ZnInAsTe in R3m; r2SCAN+rVV10; mass density: 5.64 g/cc; formation energy ΔEcp relative to the most competing phases: 10 meV per atom; E_coh: 2.91 eV/atom
monoclinic TiAsO4F in #12; HSE06; mass density: 3.550 g/cc; mean nearest-neighbour distance: 1.743 Å; unit-cell edge length a: 8.472 Å; lattice parameter b: 6.503 Å; c lattice constant: 8.205 Å; β (conventional cell): 121.6 degrees
monoclinic Ag2CuAsS4 in #7; r2SCAN+rVV10; mass density: 4.85 g/cc; formation energy ΔEcp relative to the most competing phases: 21 meV per atom; E_coh: 3.41 eV/atom
chalcopyrite LiInSe2 in I-42d; r2SCAN+rVV10; mass density: 4.49 g/cc; formation energy ΔEcp relative to the most competing phases: -55 meV per atom; E_coh: 3.44 eV/atom; vs expt.: LiInSe2 (orthorhombic, Pna21): density = 4.47 g/cm³
rhombohedral Hf2Ti2C3 in #166; GGA-PBEsol; mass density: 9.13 g/cc; formation energy ΔEcp relative to the most competing phases: 83 meV per atom; DOS at the Fermi level: 0.42 per eV per atom
orthorhombic Dy2Co2Al in #71; r²SCAN; mass density: 8.44 g/cc
tetragonal Pu5Ga3 in #140; r²SCAN; mass density: 12.4 g/cc
ZrNbPd2Si4 in Pm; GGA-PBEsol; mass density: 6.826 g/cc; mean nearest-neighbour distance: 2.502 Å; unit-cell edge length a: 4.826 Å; lattice parameter b: 3.691 Å; c lattice constant: 6.958 Å; β (conventional cell): 91.06 degrees
tetragonal BaLaFeTiO6 in #82; r²SCAN (remark: not the ground state); mass density: 6.341 g/cc; mean nearest-neighbour distance: 2.105 Å; unit-cell edge length a: 5.578 Å; c lattice constant: 8.011 Å; average distance from the Ti site to its 6 nearest neighbors: 1.972 Å
tetragonal AgZn2InSe4 in #121; r2SCAN+rVV10; mass density: 5.59 g/cc; formation energy ΔEcp relative to the most competing phases: 15 meV per atom; E_coh: 3.15 eV/atom
rhombohedral Ca3Co2O6 in #167; r²SCAN; mass density: 4.54 g/cc; formation energy ΔEcp relative to the most competing phases: 37 meV per atom; E_coh: 5.35 eV/atom
orthorhombic Ge4AsTe5 in #71; r2SCAN+rVV10; mass density: 6.45 g/cc; formation energy ΔEcp relative to the most competing phases: 85 meV per atom; E_coh: 3.15 eV/atom; DOS at the Fermi level: 0.32 per eV per atom
tetragonal GdRhP in #109; GGA-PBEsol; mass density: 8.786 g/cc; mean nearest-neighbour distance: 2.541 Å; unit-cell edge length a: 3.943 Å; c lattice constant: 14.15 Å; average distance from the Gd site to its 12 nearest neighbors: 3.044 Å
orthorhombic PbH3Cl in #36; HSE06+D3; mass density: 4.284 g/cc; mean nearest-neighbour distance: 1.925 Å; unit-cell edge length a: 7.837 Å; lattice parameter b: 5.662 Å; c lattice constant: 8.584 Å; average distance from the Pb site to its 3 nearest neighbors: 1.728 Å
Ru2IrO5 in Pmn21; r²SCAN; mass density: 9.10 g/cc; formation energy ΔEcp relative to the most competing phases: 64 meV per atom; E_coh: 5.25 eV/atom; DOS at the Fermi level: 0.40 per eV per atom
orthorhombic ScPd3Ga in #63; r²SCAN (remark: elastically unstable); mass density: 9.19 g/cc
monoclinic BaSr5O6 in #12; r2SCAN+rVV10; mass density: 5.27 g/cc; formation energy ΔEcp relative to the most competing phases: 16 meV per atom; E_coh: 5.41 eV/atom
SnGe2SiTe2S6 in P1; GGA-PBEsol; mass density: 3.800 g/cc; mean nearest-neighbour distance: 2.274 Å; unit-cell edge length a: 5.676 Å; lattice parameter b: 5.985 Å; c lattice constant: 9.539 Å; average distance from Te to its 2 nearest neighbors: 2.593 Å
orthorhombic Ca2Cu2Si3 in #63; r²SCAN; mass density: 3.87 g/cc; formation energy ΔEcp relative to the most competing phases: 63 meV per atom; E_coh: 4.14 eV/atom; DOS at the Fermi level: 0.28 per eV per atom
triclinic CoC2PO4NH6 in #2; r2SCAN+rVV10; mass density: 2.53 g/cc; formation energy ΔEcp relative to the most competing phases: 85 meV per atom; E_coh: 4.56 eV/atom
orthorhombic CrMnAlSi3 in #38; r²SCAN; mass density: 5.15 g/cc; E_coh: 4.30 eV/atom
tetragonal YFeCuGe2 in #119; r²SCAN; mass density: 6.99 g/cc
Si–Ba–O–N glass (37.6 at.% Si, 3.3 at.% Ba, 20.1 at.% O and 39 at.% N); r2SCAN+rVV10 (remark: a learned potential made the glass); ρ: 3.110 g/cc; E: 154.000 GPa; average cation coordination number: 4.332; average bond length: 1.900 Å; ΔE_form: -1.658 eV/atom
tetragonal MgAg2GeSe4 in #121; r²SCAN; mass density: 5.049 g/cc; mean nearest-neighbour distance: 2.475 Å; unit-cell edge length a: 5.820 Å; c lattice constant: 12.21 Å; average distance from the Ag site to its 4 nearest neighbors: 2.634 Å